{"compound": "Cs5BiF2", "space_group": "Cmcm", "method": "r2SCAN+rVV10", "mean Cs Bader volume [Å3]": 42.4, "mean Bi Bader volume [Å3]": 75.2, "mean F Bader volume [Å3]": 18.6}
{"compound": "Y2NiPd3Ga4", "space_group": "P-4m2", "method": "r2SCAN", "mean Y Bader volume [Å3]": 15.9, "mean Ni Bader volume [Å3]": 15.8, "mean Pd Bader volume [Å3]": 22.1, "mean Ga Bader volume [Å3]": 16.1}
{"compound": "Mg2SnBi", "space_group": "P4/mmm", "method": "r2SCAN+rVV10", "mean Mg Bader volume [Å3]": 8.4, "mean Sn Bader volume [Å3]": 40.0, "mean Bi Bader volume [Å3]": 42.1}
{"compound": "Ca5Pt2Bi", "space_group": "I4/mcm", "method": "r2SCAN", "mean Ca Bader volume [Å3]": 16.4, "mean Pt Bader volume [Å3]": 40.9, "mean Bi Bader volume [Å3]": 61.3}
{"compound": "Pd3PtGe2", "space_group": "Ibam", "method": "r2SCAN", "mean Pd Bader volume [Å3]": 16.8, "mean Pt Bader volume [Å3]": 17.3, "mean Ge Bader volume [Å3]": 13.3}
{"compound": "K2Li2SiO4", "space_group": "P-1", "method": "r2SCAN", "mean K Bader volume [Å3]": 18.9, "mean Li Bader volume [Å3]": 2.9, "mean Si Bader volume [Å3]": 2.9, "mean O Bader volume [Å3]": 17.9}
{"compound": "HfNbPt4", "space_group": "C2/m", "method": "r2SCAN", "mean Hf Bader volume [Å3]": 11.8, "mean Nb Bader volume [Å3]": 11.9, "mean Pt Bader volume [Å3]": 19.1}
{"compound": "Th2Cu4GaSi3", "space_group": "P-4m2", "method": "r2SCAN", "mean Th Bader volume [Å3]": 21.6, "mean Cu Bader volume [Å3]": 14.2, "mean Ga Bader volume [Å3]": 15.6, "mean Si Bader volume [Å3]": 17.3}
{"compound": "Y3MgCo2", "space_group": "P4/mmm", "method": "r2SCAN", "mean Y Bader volume [Å3]": 18.2, "mean Mg Bader volume [Å3]": 28.8, "mean Co Bader volume [Å3]": 25.8}
{"compound": "CaCu8Zn3", "space_group": "P3m1", "method": "r2SCAN", "mean Ca Bader volume [Å3]": 12.1, "mean Cu Bader volume [Å3]": 13.7, "mean Zn Bader volume [Å3]": 14.5}
{"compound": "Hf4AlP", "space_group": "P4/mcc", "method": "r2SCAN", "mean Hf Bader volume [Å3]": 18.3, "mean Al Bader volume [Å3]": 20.1, "mean P Bader volume [Å3]": 19.6}
{"compound": "Ba2CaP2", "space_group": "P21/c", "method": "r2SCAN+rVV10", "mean Ba Bader volume [Å3]": 31.1, "mean Ca Bader volume [Å3]": 14.7, "mean P Bader volume [Å3]": 44.2}
{"compound": "Pt3Sn2Ge2", "space_group": "C2/m", "method": "r2SCAN", "mean Pt Bader volume [Å3]": 21.9, "mean Sn Bader volume [Å3]": 21.6, "mean Ge Bader volume [Å3]": 15.5}
{"compound": "RbAcSiS4", "space_group": "P2_1/m", "method": "r2SCAN+rVV10", "mean Rb Bader volume [Å3]": 28.3, "mean Ac Bader volume [Å3]": 24.1, "mean Si Bader volume [Å3]": 5.5, "mean S Bader volume [Å3]": 33.4}
{"compound": "Na2UNbO6", "space_group": "P4mm", "method": "r2SCAN+U", "mean Na Bader volume [Å3]": 9.6, "mean U Bader volume [Å3]": 15.4, "mean Nb Bader volume [Å3]": 9.4, "mean O Bader volume [Å3]": 16.3}
{"compound": "CuMg2IrO6", "space_group": "P2_1/c", "method": "r2SCAN+U", "mean Cu Bader volume [Å3]": 9.8, "mean Mg Bader volume [Å3]": 4.8, "mean Ir Bader volume [Å3]": 10.6, "mean O Bader volume [Å3]": 12.3}